With r2SCAN+U, we obtain for CoZn2Cs3F9 (R-3m, rhombohedral) a mean atomic volume of 16.5 Å^3/atom. With r2SCAN+rVV10, we obtain for MoCu2Se4 (P-42m, tetragonal) (at T = 600 K) a median vg (heat carriers, lowest-κ direction) of 1.2 km/s and a κ-weighted median phonon lifetime for transport along the least conductive direction of 17 ps. With optB88-vdW, we obtain for antifluorite Rb2O (Fm-3m, cubic) a length of lattice vector a of 6.753 Å. Experiment gives it a = 6.74 Å (fluorite, X-ray diffraction). Calculations on ZrTi2Sr3O9 (P-3m1, trigonal) ((0001)-plane biaxial strain: -2.4%) with DFT (PBEsol) yield a frequency of the lowest Γ-point optical mode (negative values denote imaginary frequencies) of -66.61 cm-1, a mean electronic dielectric constant ε∞ of 5.609, a polarization-averaged long-wavelength refractive index of 2.368 and a Δn (ne − no) of 0.030. Calculations on Sn2ZrSc3 (P-4m2, tetragonal) with DFT (r2SCAN) (remark: metallic, and in good metals electrons carry most of the heat) yield an electronic heat conductivity λe at room temperature by the Wiedemann–Franz–Lorenz law of 8.4 W/(m K), a bulk-to-shear modulus ratio of 1.90, a compressional wave velocity of 4.95 km/s, a transverse wave speed cT of 2.75 km/s, a Debye sound velocity vD of 3.06 km/s, a Debye temperature θD of 317 K and an amorphous limit of the lattice thermal conductivity of 0.70 W/(m K). With HSE06 with spin–orbit coupling, we obtain for Ge3TeSe2 (P21/m, monoclinic) an undoped Seebeck coefficient at room temperature of -396 μV/K, an undoped Seebeck coefficient at 600 K of -209 μV/K and an undoped Seebeck coefficient at 900 K of -154 μV/K. Calculations on Pd6MgSi4 (P-6m2, hexagonal) with DFT (r2SCAN) yield an avg. Bader charge (Mg) of 1.64 e, an avg. Bader charge (Pd) of -0.62 e and an avg. Bader charge (Si) of 0.51 e. Calculations on Ca3Ag3Zn8 (Immm) with DFT (r2SCAN) yield a shear modulus of 27.7 GPa, a Young's modulus E of 72.7 GPa, a Poisson's coefficient ν of 0.31, a density ρ of 6.08 g/cc, a bulk modulus (K) of 64.9 GPa and an AU of 0.32.